Calculated properties

- C$_{4}$H$_{8}$Li$_{2}$O$_{8}$ (P$\bar{1}$, triclinic), mobile holes (h⁺): HSE06 + spin-orbit coupling peak relaxation-time-normalized power factor at 300 K 20 ×10¹⁰ W/(m K² s), peak relaxation-time-normalized power factor at 600 K 19 ×10¹⁰ W/(m K² s)